First-principles data

CsLaCu₂P₂ (P3̄m1) was studied in DFT-r2SCAN, where its E_hull equals 0.0 meV per atom, its cohesive energy per atom equals 4.02 eV/atom, its DOS at the Fermi level equals 0.12 per eV per atom, its γ_band equals 1.68 mJ/(mol K²) and its calculated density equals 5.44 g/cc.